DFT results

[GGA-PBEsol] RuRh₂Pd (space group P4/mmm), (1 1 0) facet, 5.7 Å thick film: surface energy per unit area = 2.70 J m⁻²
[r²SCAN] Cd2SiS4 (space group I-4), (110) surface: surface energy per unit area = 0.46 J m⁻²
[r²SCAN] NiPd3 (space group P4/mmm), (102) surface, ending in Pd over NiPd: surface energy per unit area = 1.57 J m⁻²
[r²SCAN] Pt₄Cu₃Sb (space group I4/mmm), (1 1 6) facet: surface energy per unit area = 1.35 J m⁻²